- Cs3 P1 S3 (#160): evGW0+BSE ground-state direct-exciton binding energy 1.118 eV, optical gap (lowest bright exciton) 3.754 eV, n(589 nm) with excitonic effects 2.022
- I6 Li2 Se1 (#148), 2D sheet, 1L: HSE06+BSE ground-state direct-exciton binding energy 1.228 eV, optical gap (lowest bright exciton) 1.452 eV
- As1 Cs1 K2 O4 (#121), uniaxially strained by -1% along [110]: HSE06+BSE ground-state direct-exciton binding energy 1.195 eV, n(589 nm) with excitonic effects 1.725
- delafossite AgAlO2 (#166), +1.6% biaxial strain parallel to (0001): HSE06+BSE ground-state direct-exciton binding energy 0.440 eV, optical gap (lowest bright exciton) 3.903 eV, n(589 nm) with excitonic effects 2.465
- Cs2SrF4 (I4/mmm), at 4 GPa: HSE06+BSE ground-state direct-exciton binding energy 1.267 eV, optical gap (lowest bright exciton) 6.755 eV, n(589 nm) with excitonic effects 1.609
- Ba2LaTaO6 (C2/m), +1% uniaxial strain along [100]: HSE06+BSE (remark: doubtful) ground-state direct-exciton binding energy 0.611 eV, n(589 nm) with excitonic effects 2.187
- Ca3HgF8 (Pm-3m): HSE06+BSE ground-state direct-exciton binding energy 1.903 eV, n(589 nm) with excitonic effects 1.576
- LiAgCrO4 (I-4): G0W0+BSE ground-state direct-exciton binding energy 1.397 eV, optical gap (lowest bright exciton) 3.300 eV, optical absorption threshold at 10 per micron 3.355 eV, reflectivity at 589 nm 10.09 %, index of refraction n for 589 nm light 1.931
- Hf3 O8 Si1 (#121), using the Hf3GeO8 cell parameters: HSE06+BSE ground-state direct-exciton binding energy 0.802 eV, optical gap (lowest bright exciton) 5.967 eV, n(589 nm) with excitonic effects 2.121
- O9 Sr3 Ti2 Zr1 (#164), ε_biax = +2.4% in the (0001) plane, all other strains zero: G0W0+BSE ground-state direct-exciton binding energy 0.580 eV, optical gap (lowest bright exciton) 3.714 eV, n(589 nm) with excitonic effects 2.255
- wurtzite BeO, uniaxially strained by -1.2% along [1-100]: HSE06+BSE ground-state direct-exciton binding energy 0.662 eV, optical gap (lowest bright exciton) 9.027 eV, n(589 nm) with excitonic effects 1.790 [measured: unstrained BeO (hexagonal, P63mc): refractive index 1.719 (293 K); unstrained BeO (wurtzite, P63mc): exciton binding energy 175 meV]
- Li1 O1 (#136), under 12 GPa: HSE06+BSE ground-state direct-exciton binding energy 3.574 eV, optical gap (lowest bright exciton) 4.930 eV